DFT results

We ran r²SCAN on MgCu2SiS2Se2 (C2) and found that its unit cell volume (Z = 2) is 322.4 Å³.